crystal, space group, method, result
Rh4Cu, I4/m, DFT-r2SCAN, volume of the conventional unit cell 133.5 Å³; number of formula units Z 2
YLaAl2O6, R-3, SevenNet-l3i5 (machine-learned potential), "volume of the conventional unit cell (hexagonal axes, 30 atoms) 420.9 Å³; volume per atom 14.03 Å³"
Mg2SbBr, R-3m, MACE-MPA-0 (machine-learned potential), "volume of the conventional unit cell (hexagonal axes, 12 atoms) 319.4 Å³; volume per atom 26.62 Å³"
Sr2Zn4InAl3, P-4m2, DFT-r2SCAN, volume of the conventional unit cell 214.2 Å³; number of atoms in the cell 10
ZrZnCu4, F-43m, DFT-HSE06, volume of the conventional unit cell (Z = 4) 334.2 Å³
Nb3SiN, Cmcm, DFT-PBEsol, volume of the conventional unit cell 276.8 Å³; number of atoms in the cell 20
Sc6Sn2S, P-3m1, BEEF-vdW, volume of the conventional unit cell 198.9 Å³; number of atoms in the cell 9
AlSbO4, I-4, MACE-MPA-0 (machine-learned potential), volume of the conventional unit cell 233.8 Å³; number of atoms in the cell 12